Computed values

We ran DFT (r2SCAN) on Sc2IrGa5 (space group I4/mmm) and found that its volume-normalized absorption cross section of a small nanosphere in water (400–700 nm) is 13 μm²/μm³ and its volume-normalized absorption cross section of a small nanosphere in water (700–1350 nm) is 4.9 μm²/μm³.
When ZrTa3C4 (space group I4/mmm, #139) is calculated with DFT (r2SCAN), the volume-normalized absorption cross section of a small nanosphere in water (400–700 nm) is 25 μm²/μm³ and the volume-normalized absorption cross section of a small nanosphere in water (700–1350 nm) is 5.4 μm²/μm³.
We ran DFT (r2SCAN) on Y2ZnGa (space group P4/mmm, #123) and found that its volume-normalized absorption cross section of a small nanosphere in water (400–700 nm) is 13 μm²/μm³ and its volume-normalized absorption cross section of a small nanosphere in water (700–1350 nm) is 3.5 μm²/μm³.
When RaAgF6 (space group R-3m) is calculated with DFT (r2SCAN), the volume-normalized absorption cross section of a small nanosphere in water (400–700 nm) is 6.7 μm²/μm³ and the volume-normalized absorption cross section of a small nanosphere in water (700–1350 nm) is 0.52 μm²/μm³.
When HfRhPt4 (space group C2/m, #12) is calculated with DFT (r2SCAN), the volume-normalized absorption cross section of a small nanosphere in water (400–700 nm) is 14 μm²/μm³ and the volume-normalized absorption cross section of a small nanosphere in water (700–1350 nm) is 3.6 μm²/μm³.
We ran DFT (r2SCAN) on Mg2ZrNi (space group P4mm, #99) and found that its volume-normalized absorption cross section of a small nanosphere in water (400–700 nm) is 14 μm²/μm³ and its volume-normalized absorption cross section of a small nanosphere in water (700–1350 nm) is 6.6 μm²/μm³.
When Hf3Ge2 (space group P4/mbm, #127) is calculated with DFT (r2SCAN), the volume-normalized absorption cross section of a small nanosphere in water (400–700 nm) is 13 μm²/μm³ and the volume-normalized absorption cross section of a small nanosphere in water (700–1350 nm) is 6.2 μm²/μm³.
We ran DFT (r2SCAN) on Rh5Ir2Pt (space group I4/mmm, #139) and found that its volume-normalized absorption cross section of a small nanosphere in water (400–700 nm) is 6.7 μm²/μm³ and its volume-normalized absorption cross section of a small nanosphere in water (700–1350 nm) is 1.5 μm²/μm³.
We ran r²SCAN+rVV10 on NaCl-type dysprosium bismuthide and found that its volume-normalized absorption cross section of a small nanosphere in water (400–700 nm) is 12 μm²/μm³ and its volume-normalized absorption cross section of a small nanosphere in water (700–1350 nm) is 4.4 μm²/μm³.
We ran DFT (r2SCAN) on Pd6GeSi2 (space group P-62m, #189) and found that its volume-normalized absorption cross section of a small nanosphere in water (400–700 nm) is 14 μm²/μm³ and its volume-normalized absorption cross section of a small nanosphere in water (700–1350 nm) is 6.0 μm²/μm³.
We ran DFT (r2SCAN) on SrMg7Ag5 (space group Imm2, #44) and found that its volume-normalized absorption cross section of a small nanosphere in water (400–700 nm) is 24 μm²/μm³ and its volume-normalized absorption cross section of a small nanosphere in water (700–1350 nm) is 1.6 μm²/μm³.
We ran DFT (r2SCAN) on Rb2CdNpO6 (space group Fm-3m, #225) and found that its volume-normalized absorption cross section of a small nanosphere in water (400–700 nm) is 7.9 μm²/μm³ and its volume-normalized absorption cross section of a small nanosphere in water (700–1350 nm) is 7.4 μm²/μm³.